First-principles data

SrCo4Ga8 in #139 / DFT-r2SCAN / states at the Fermi level per eV per atom of its element (Sr 4d): 0.26 / states at the Fermi level per eV per atom of its element (Co 3d): 0.79 / states at the Fermi level per eV per atom of its element (Ga 4s): 0.050 / states at the Fermi level per eV per atom of its element (Ga 4p): 0.17
Ti5Ni6Zn in #71 / DFT-r2SCAN / resistivity times mean free path along worst axis: 16.8 ×10⁻¹⁶ Ω m²